Computed values

tetragonal Al4La (I4/mmm) / r²SCAN / volume of the unit cell 212.0 Å³ / number of formula units Z 2
tetragonal Hg2PoTe (P4/mmm) / HSE06 / unit-cell volume (Z = 1) 116.7 Å³
trigonal HfSi5C6 (P3m1) / PET-OMat-S (machine-learned potential) / unit cell volume (12 atoms) 136.7 Å³ / volume per atom 11.40 Å³
monoclinic CuCo3TaAs4 (Pm) / r2SCAN+rVV10 / cell volume V (18 atoms) 253.8 Å³